First-principles data

film of Ba₃V₂O₈(0001) on hexagonal GaN(11-20) by r2SCAN+rVV10 -> work of separation (WoS) 0.68 J/m², minimum atom–atom distance between film and substrate 2.01 Å, interface dipole Δ -3.20 eV